Formula; Space group; Case; Functional; Result
YbMoO₄Cl; P-1; at T = 300 K; r2SCAN; "cubic-to-harmonic force ratio in percent at classical thermal displacements 14; four-phonon percentage of the total scattering rate of heat-carrying phonons 16; percentage contribution of tunneling to thermal conductivity 10"
Pr₄O₄Se₃; Amm2; at T = 300 K; r2SCAN; "cubic-to-harmonic force ratio in percent at classical thermal displacements 17; four-phonon percentage of the total scattering rate of heat-carrying phonons 6; percentage contribution of tunneling to thermal conductivity 4"
shortite Na₂Ca₂(CO₃)₃; -; at T = 300 K; r2SCAN; cubic-to-harmonic force ratio in percent at classical thermal displacements 14
Ba₆Te₅S; C2/m; at T = 600 K; r2SCAN+rVV10; "cubic-to-harmonic force ratio in percent at classical thermal displacements 28; four-phonon percentage of the total scattering rate of heat-carrying phonons 17; percentage contribution of tunneling to thermal conductivity 17"
InSiSe₃; P-31m; at T = 600 K; r2SCAN+rVV10; "cubic-to-harmonic force ratio in percent at classical thermal displacements 23; four-phonon percentage of the total scattering rate of heat-carrying phonons 11; percentage contribution of tunneling to thermal conductivity 10"
TlZr2(PO4)3; R-3c; at 300 K; r2SCAN; cubic-to-harmonic force ratio in percent at classical thermal displacements 13
indium orthotantalate (InTaO₄); C2/m; at T = 600 K; r2SCAN; "cubic-to-harmonic force ratio in percent at classical thermal displacements 20; four-phonon percentage of the total scattering rate of heat-carrying phonons 13; percentage contribution of tunneling to thermal conductivity 15"
m-zirconium(IV) oxide; -; at T = 300 K; r2SCAN; "cubic-to-harmonic force ratio in percent at classical thermal displacements 12; four-phonon percentage of the total scattering rate of heat-carrying phonons 4; percentage contribution of tunneling to thermal conductivity 4"
Ba₃FeUS₆; R-3c; at T = 600 K; r2SCAN+rVV10; "cubic-to-harmonic force ratio in percent at classical thermal displacements 27; four-phonon percentage of the total scattering rate of heat-carrying phonons 8; percentage contribution of tunneling to thermal conductivity 27"
MgZnSnO₄; Imma; at T = 300 K; r2SCAN; "cubic-to-harmonic force ratio in percent at classical thermal displacements 16; four-phonon percentage of the total scattering rate of heat-carrying phonons 4; percentage contribution of tunneling to thermal conductivity 2"
BaP₃; C2/m; at T = 300 K; r2SCAN; "cubic-to-harmonic force ratio in percent at classical thermal displacements 18; four-phonon percentage of the total scattering rate of heat-carrying phonons 8; percentage contribution of tunneling to thermal conductivity 2"
cerium iodosulfide (CeSI); Pbca; at T = 300 K; r2SCAN+rVV10; "cubic-to-harmonic force ratio in percent at classical thermal displacements 18; four-phonon percentage of the total scattering rate of heat-carrying phonons 6; percentage contribution of tunneling to thermal conductivity 13"